Computed values

According to DFT-r2SCAN, Li$_{6}$TeO$_{6}$ (#148) has a rms displacement along one axis at 298 K (Li) of 0.117 Å, a rms displacement along one axis at 298 K (Te) of 0.061 Å and a rms displacement along one axis at 298 K (O) of 0.086 Å.